With r²SCAN, we obtain for Fe₅Hf₄Sc (P4/mmm, no. 123) an interband ε2 averaged over 800–2500 nm of 14.
Calculations on Lu4Zr3O12 (P1) with r²SCAN (remark: signs depend on the cell's orientation) yield a piezoelectric matrix element d11 (strain-charge form) of -0.1 pC/N, a piezoelectric matrix element d12 (strain-charge form) of 0.4 pC/N, a piezoelectric matrix element d13 (strain-charge form) of -0.5 pC/N, a piezoelectric matrix element d14 (strain-charge form) of 0.2 pC/N, a piezoelectric matrix element d15 (strain-charge form) of 1.1 pC/N and a piezoelectric matrix element d16 (strain-charge form) of 0.0 pC/N.
Calculations on MgCu₂Te₃ (P2₁/m, no. 11) with r2SCAN+rVV10 yield a V/N of 24.7 Å3/atom.
With r2SCAN+rVV10 with HSE06 band edges, we obtain for a selenium-on-aluminum antisite defect in Al₂MgSe₄ (R3̄m, no. 166) (remark: further charges may be stable) a zero-phonon energy for electron capture at a centre of charge 0 of 1.33 eV, a reorganization energy for electron capture by the q = 0 defect of 0.58 eV, a mean phonon energy Eph for capture of an electron by the 0 charge state of 26 meV, a lower-bound estimate of the Huang–Rhys parameter S for electron trapping in charge state 0 of 22.5, a classical ΔEb for nonradiative electron capture at charge 0 of 0.25 eV and a luminescence peak if a centre of charge 0 captures an electron radiatively of 0.76 eV.
Calculations on C on O's site in Al2O3 (Pbcn) (site 8d at 0.15 0.39 0.4) with r2SCAN with HSE06 band edges yield a transition level (+/-) above Ev of 3.46 eV, a transition level (+/-) below Ec of 4.03 eV, a double acceptor level (-/2-) above Ev of 5.29 eV and a double acceptor level (-/2-) below Ec of 2.20 eV.
With r²SCAN, we obtain for FeTiAs (P6̄2m, no. 189) a V/N of 13.9 Å3/atom.
With r2SCAN+U, we obtain for CrZn₂O₄ (Imma, no. 74) a density of states at the Fermi level of 0.17 per eV per atom.
With r²SCAN, we obtain for orthorhombic perovskite ScNdO₃ (remark: 4f levels left out) an E_hull of 0.0 meV/atom and a crystal density of 6.07 g/cm³. Experimentally, ScNdO3 (Pnma) has a density of 6.122 g/cm³ (perovskite, from unit-cell volume).
With r²SCAN, we obtain for Mn₂Nd₂BaO₇ (I4/mmm, no. 139) an average spin moment per Mn atom including induced moments of 3.99 μB.
With r2SCAN+rVV10 with HSE06 band edges, we obtain for a fluorine-on-selenium substitution in K₂GeSe₃ (P1̄, no. 2) (crystallographic site 2i, (x, y, z) = (0.37, 0.81, 0.92)) an unpaired electron count at charge +1 of 0.00, an unpaired electron count at charge 0 of 1 and an unpaired electron count at charge -1 of 0.00.
Calculations on Cr₄MnZnTe₈ (F4̄3m, no. 216) (T/K = 600) with r2SCAN+rVV10 yield a 3rd-order/2nd-order force ratio in percent for thermal displacements with classical statistics of 26, a four-phonon share of heat-carrying phonon scattering in per cent of 12 and a percentage of κ_lat carried by phonon coherences of 4.
With r²SCAN, we obtain for NZP-type SrZr₄P₆O₂₄ a nearest-neighbour bond length d(P–O) of 1.52 Å, a nearest-neighbour bond length d(Zr–O) of 2.02 Å and a nearest-neighbour bond length d(Sr–O) of 2.60 Å.
Calculations on a dilute In solute in Ti3NbN4 (Pm-3m) with r²SCAN (remark: it replaces Nb) yield an E_sol at the solubility limit of 2.49 eV and a volume change of the host lattice of 4.1 Å³ per solute atom.
With r2SCAN+rVV10, we obtain for CoNiTe₄ (P2/m, no. 10) a CIELAB lightness of 81, a CIELAB a* of 1, a CIELAB yellow-blue coordinate b* of 5 and a C*ab of 5.
Calculations on Al₄IrYSi₂ (P4/mmm, no. 123) with r²SCAN yield a compression modulus of 112 GPa.
With r²SCAN, we obtain for CaMgAgZn (F-43m) a CIELAB lightness of 93, a CIELAB a* of -4, a CIELAB yellow-blue coordinate b* of 15 and a C*ab of 15.
With SevenNet-l3i5 (machine-learned potential), we obtain for LiZr3O6 (Cm) a V/N of 13.0 Å3/atom.
Calculations on Fe₃Ba₂HP₆O₂₂ (P1̄, no. 2) with r2SCAN+U yield a maximum local spin magnetic moment μ_spin within a sphere of 4.06 μB.
Calculations on NiGd₂BaO₅ (Immm, no. 71) with r2SCAN+U yield a net spin moment of 0.00 μB per atom.
With r2SCAN+rVV10, we obtain for Y4Bi3Sb (P2/c) an average partial charge on yttrium by Bader partitioning of 1.71 e, an average partial charge on bismuth by Bader partitioning of -1.69 e and an average partial charge on antimony by Bader partitioning of -1.79 e.
Calculations on Ir₃RhLa₂Si₄ (P4̄m2, no. 115) with r²SCAN yield a nearest-neighbour bond length d(Ir–Si) of 2.41 Å, a nearest-neighbour bond length d(Rh–Si) of 2.41 Å and a nearest-neighbour bond length d(La–Si) of 3.21 Å.
Calculations on Ga₄Ti₂Tb (I4/mmm, no. 139) with r²SCAN (remark: metallic, and in good metals electrons carry most of the heat) yield a Pugh's ratio B/G of 1.69, a P-wave velocity VP of 5.06 km s⁻¹, a transverse sound velocity of 2.91 km s⁻¹, an average sound speed v_avg of 3.23 km s⁻¹, a θ_Debye of 369 K and a κ_min of 0.89 W/(m K).
Calculations on IrTi₃Te₆ (R3̄, no. 148) with r²SCAN yield a main component Vzz of the EFG tensor at Te of 22.7 ×10²¹ V/m² and an asymmetry parameter η of the Te EFG tensor of 0.07.
Calculations on In₂NaRbI₈ (P3̄, no. 147) with r2SCAN+rVV10 yield a nearest-neighbour bond length d(In–I) of 2.72 Å, a nearest-neighbour bond length d(Na–I) of 3.13 Å and a nearest-neighbour bond length d(Rb–I) of 4.26 Å.
With r²SCAN, we obtain for AlCaNaTeO₆(011̄2) (R3, no. 146) (remark: may be polar) a surface formation energy of 1.51 J/m².
Calculations on Cr2VMoO6 (R3) with r2SCAN+U yield an E_hull of 22 meV/atom and a crystal density of 5.55 g/cm³.
Calculations on AlMg₂AgTe₄ (I4̄2m, no. 121) with r2SCAN+rVV10 yield a main component Vzz of the EFG tensor at Al of -0.054 ×10²¹ V/m², an asymmetry parameter η of the Al EFG tensor of 0.00, an absolute value of eQV_zz/h at the aluminum nucleus of 0.192 MHz, a highest nuclear quadrupole resonance frequency of aluminum of 0.058 MHz, a main component Vzz of the EFG tensor at Te of 18.6 ×10²¹ V/m² and an asymmetry parameter η of the Te EFG tensor of 0.05.
With HSE06 + spin-orbit coupling, we obtain for hole-type charge carriers in ZrBa₂Se₂S₂ (I4/mmm, no. 139) a thermopower at room temperature for a doping level of 1e+18 cm⁻³ of 494 μV/K, a thermopower at room temperature for a doping level of 1e+19 cm⁻³ of 305 μV/K, a thermopower at room temperature for a doping level of 1e+20 cm⁻³ of 171 μV/K and a thermopower at room temperature for a doping level of 1e+21 cm⁻³ of 72 μV/K.
Calculations on IrNi₂Ta (P4/mmm, no. 123) with r²SCAN yield an average partial charge on tantalum by Bader partitioning of 1.53 e, an average partial charge on nickel by Bader partitioning of -0.21 e and an average partial charge on iridium by Bader partitioning of -1.11 e.
With BLYP, we obtain for BiInKCs (R3m, no. 160) (external pressure of 0.5 GPa) an orientationally averaged effective hole mass (harmonic average) of 0.654 m_e.
Calculations on WHf₃Ca₃N₈ (R3̄m, no. 166) with r²SCAN yield a main component Vzz of the EFG tensor at Ca of -3.16 ×10²¹ V/m², an asymmetry parameter η of the Ca EFG tensor of 0.11, an absolute value of eQV_zz/h at the calcium nucleus of 3.12 MHz, a highest nuclear quadrupole resonance frequency of calcium of 0.667 MHz, a main component Vzz of the EFG tensor at Hf of 10.8 ×10²¹ V/m² and an asymmetry parameter η of the Hf EFG tensor of 0.69.
Calculations on LaCuO3 (Ama2) (at 600 K) with r²SCAN yield an intragranular κ_lat along the a axis (grain size 100 nm) of 4.3 W/(m K), a lattice contribution to the thermal conductivity along b within one grain of size 100 nm of 2.9 W/(m K) and a κL along c in a single 100 nm grain of 2.5 W/(m K).